First-principles data

L12 CuPt₃ by MEAM (force field) => cell volume V 57.50 Å³, number of formula units Z 1
LuScP₂ (space group P4/mmm) by r²SCAN => cell volume (4 atoms) 79.76 Å³
half-Heusler HfRhAs (space group F-43m) by r²SCAN => unit-cell volume (12 atoms) 219.8 Å³, volume per atom 18.32 Å³
Cu₂MgIn₂S₅ (space group I4̄2d) by r²SCAN+rVV10 => volume of the conventional unit cell 1699 Å³, number of atoms in the cell 80